| Crystal | Space group | Method | Shear modulus G [GPa] | Young's modulus E [GPa] | Poisson's ratio ν | Density [g/cc] | Bulk modulus B [GPa] | Ranganathan–Ostoja-Starzewski anisotropy index |
|---|---|---|---|---|---|---|---|---|
| tetragonal Al2 Pt9 Sn1 | P4/mmm | r2SCAN meta-GGA | 88.1 | 235 | 0.33 | 17.5 | 237 | 0.08 |